DFT results

Q: What does DFT-PBEsol give for A15 Mo3Pt in Pm-3n, no. 223?
A: The lowest optical phonon frequency at Γ (imaginary shown as negative) is 93.89 1/cm, the linear CTE α_avg (300 K) is 6.795 10⁻⁶/K, the Grüneisen parameter at room temperature is 2.246, the constant-pressure heat capacity at room temperature is 98.48 J/(mol K) and the entropy at 298.15 K is 137.36 J/(mol K).

Task: estimate the PBEsol+DMFT result for TiNbCr4 in F-43m.
Answer: Sommerfeld coefficient γ 10.686 mJ/(mol K²)

Task: estimate the DFT-PBEsol result for Mg2SrS3 in P-3m1.
Answer: lowest optical phonon frequency at Γ (imaginary shown as negative) 105.1 1/cm, linear CTE α_avg (300 K) 15.36 10⁻⁶/K, linear thermal expansion coefficient perpendicular to the c axis at room temperature 15.66 10⁻⁶/K, linear thermal expansion coefficient parallel to the c axis at room temperature 14.75 10⁻⁶/K, Grüneisen parameter at room temperature 1.647 and constant-pressure heat capacity at room temperature 141.30 J/(mol K)

Task: estimate the DFT-r2SCAN result for CaPdAu2 in P4/mmm, no. 123.
Answer: distance to the convex hull 43 meV per atom, crystal binding energy relative to isolated atoms 3.87 eV/atom, total DOS at the Fermi energy 0.23 per eV per atom, bare electronic specific heat coefficient γ 2.16 mJ/(mol K²), density 12.17 g/cc and heat of formation with spin-orbit effects included -0.617 eV/atom

Q: What does PBEsol+DMFT give for nickel monoboride (NiB) in Cmcm, no. 63?
A: The Sommerfeld coefficient γ is 1.444 mJ/(mol K²).

Task: estimate the DFT-r2SCAN result for YScPtAu in F-43m, no. 216.
Answer: distance to the convex hull 92 meV per atom, crystal binding energy relative to isolated atoms 5.36 eV/atom, total DOS at the Fermi energy 0.65 per eV per atom, bare electronic specific heat coefficient γ 6.12 mJ/(mol K²), density 10.73 g/cc and heat of formation with spin-orbit effects included -1.048 eV/atom

Q: What does r2SCAN+rVV10 give for RbEuGaTe3 in Cmcm?
A: The distance to the convex hull is 47 meV per atom, the crystal binding energy relative to isolated atoms is 3.47 eV/atom, the total DOS at the Fermi energy is 0.45 per eV per atom, the bare electronic specific heat coefficient γ is 6.42 mJ/(mol K²), the density is 5.22 g/cc and the heat of formation with spin-orbit effects included is -1.173 eV/atom.

Task: estimate the DFT-r2SCAN result for La3Pd8Zn in R3m, no. 160.
Answer: distance to the convex hull 87 meV per atom, crystal binding energy relative to isolated atoms 4.59 eV/atom, total DOS at the Fermi energy 0.38 per eV per atom, bare electronic specific heat coefficient γ 10.7 mJ/(mol K²) and density 9.53 g/cc